r2SCAN+rVV10 run on C12H8MnN2Se3Sn in P-1 finished: effective mass of holes at 19° to the c-axis = 16 m₀, hole effective mass m_h* at 15° to the [1−10] axis = 32 m₀
r2SCAN+rVV10 run on C₁₂H₈Br₂GeN₂ in C2/c finished: hole effective mass m_h* at 11° to the [10−1] axis = 2.7 m₀, hole effective mass m_h* at 13° to the [101] axis = 9.2 m₀
DFT-r2SCAN run on K₂Li₂PuO₄ in C2/m finished: m* of holes at 4° from the a-axis = 9.7 m₀
r2SCAN+rVV10 run on Bi₂OS₂ in C2/m finished: hole mass along the b-axis = 1.8 m₀, m* of holes at 5° from the a-axis = 2.5 m₀, effective mass of holes at 5° to the ab-plane normal = 2.7 m₀
r2SCAN+rVV10 run on Rb₃Na₂AuSb₂ in R-3m finished: valence-band hole effective mass within the ab plane = 1.1 m₀, c-axis hole mass m_h,c = 0.55 m₀
r2SCAN+rVV10 run on KGdHgS₃ in Cmcm finished: hole mass along the b-axis = 0.60 m₀, m_h* (∥ a) = 2.1 m₀, c-axis hole mass m_h,c = 2.5 m₀
DFT-r2SCAN run on GeRuTe in P2₁/c finished: effective mass of holes at 13° to the ab-plane normal = 0.40 m₀, hole mass along the b-axis = 0.42 m₀, m* of holes at 13° from the a-axis = 0.51 m₀
r2SCAN+rVV10 run on UOBr₃ in C2/m finished: hole mass along the b-axis = 4.9 m₀